Simulation summary

| compound | symmetry | theory | remark | K/μ | speed of longitudinal sound waves [km/s] | transverse wave speed cT [km/s] | Debye-averaged speed of sound [km/s] | Debye temperature TD [K] | theoretical minimum κL [W/mK] | experimental value |
|---|---|---|---|---|---|---|---|---|---|---|
| IrCoWV | Pmmm | r2SCAN | metallic, and in good metals electrons carry most of the heat | 2.16 | 5.40 | 2.89 | 3.23 | 405 | 1.1 | - |
| NiDySi2 | Cmcm | r2SCAN | metallic, and in good metals electrons carry most of the heat | 1.82 | 5.68 | 3.20 | 3.56 | 420 | 1.1 | - |
| Pt2Y6Te3Se | C2/m | r2SCAN+rVV10 | metallic, and in good metals electrons carry most of the heat | 2.12 | 3.99 | 2.14 | 2.39 | 238 | 0.51 | - |
| Ti3PtS8 | R-3m | r2SCAN+rVV10 | - | 1.79 | 3.98 | 2.25 | 2.50 | 275 | 0.64 | - |
| ZnAgSrF6 | C2/c | r2SCAN | - | 3.23 | 4.45 | 2.08 | 2.35 | 281 | 0.78 | - |
| In2BiSbTe4 | P2/m | r2SCAN+rVV10 | - | 1.55 | 3.22 | 1.89 | 2.10 | 197 | 0.39 | - |
| Ca2SO6H2 | C2/c | r2SCAN | - | 2.17 | 6.17 | 3.30 | 3.68 | 472 | 1.3 | - |
| Ga10PtSr3O20 | C2/m | r2SCAN | - | 2.09 | 5.62 | 3.03 | 3.39 | 429 | 1.2 | - |
| Ag3Pd2Sr2 | C2/m | r2SCAN | metallic, and in good metals electrons carry most of the heat | 3.54 | 3.39 | 1.53 | 1.73 | 182 | 0.45 | - |
| Mg15Cu | P-6m2 | r2SCAN | metallic, and in good metals electrons carry most of the heat | 1.82 | 5.95 | 3.35 | 3.73 | 400 | 0.91 | - |
| cubic perovskite strontium hafnate | - | r2SCAN | - | 1.63 | 6.52 | 3.78 | 4.20 | 519 | 1.4 | SrHfO3 (orthorhombic perovskite, Pnma): longitudinal speed of sound = 6118 m/s (ceramic, 298 K, 91% dense, ultrasonic pulse-echo), transverse speed of sound = 3531 m/s, or 3.531 km/s (ceramic, 298 K, 91% dense, ultrasonic pulse-echo), Debye temperature = 490 K (ceramic, from elastic constants, 91% dense, ultrasonic pulse-echo) |
| AuPt8La3 | R3m | r2SCAN | metallic, and in good metals electrons carry most of the heat | 2.68 | 3.84 | 1.92 | 2.15 | 238 | 0.59 | - |
| Fe4TiMg | F-43m | r2SCAN | metallic, and in good metals electrons carry most of the heat | 1.82 | 5.53 | 3.11 | 3.46 | 432 | 1.2 | - |
| ScAsTe | P4/nmm | r2SCAN | metallic, and in good metals electrons carry most of the heat | 1.85 | 4.44 | 2.49 | 2.77 | 293 | 0.66 | - |
| Ba3SbAs | P21/c | r2SCAN+rVV10 | - | 2.07 | 3.02 | 1.64 | 1.83 | 158 | 0.30 | - |
| Ag3PdY4 | P4/mmm | r2SCAN | metallic, and in good metals electrons carry most of the heat | 2.65 | 4.07 | 2.04 | 2.29 | 239 | 0.56 | - |
| Pb2OClF | Cmme | r2SCAN | - | 2.48 | 2.80 | 1.43 | 1.60 | 173 | 0.41 | - |
| MgRh5Al6 | Immm | r2SCAN | metallic, and in good metals electrons carry most of the heat | 2.10 | 6.40 | 3.45 | 3.86 | 479 | 1.3 | - |
| CoKCs2F6 | Immm | r2SCAN+U | - | 2.42 | 3.80 | 1.96 | 2.20 | 249 | 0.62 | - |
| Ca2Ni3RuSi4 | P-4m2 | r2SCAN | metallic, and in good metals electrons carry most of the heat | 1.87 | 6.51 | 3.64 | 4.05 | 486 | 1.2 | - |
| Ga2CoFe | P4/mmm | r2SCAN | metallic, and in good metals electrons carry most of the heat | 3.45 | 5.05 | 2.31 | 2.60 | 338 | 1.0 | - |
| ScNiPdSi3 | I4/mmm | r2SCAN | metallic, and in good metals electrons carry most of the heat | 1.83 | 6.88 | 3.87 | 4.31 | 520 | 1.3 | - |
| CdZn2PBr3 | Pm | r2SCAN+rVV10 | - | 2.42 | 3.16 | 1.63 | 1.83 | 181 | 0.40 | - |
| Al3ZnSr3Ge2 | P-62m | r2SCAN | metallic, and in good metals electrons carry most of the heat | 1.68 | 4.62 | 2.66 | 2.95 | 306 | 0.67 | - |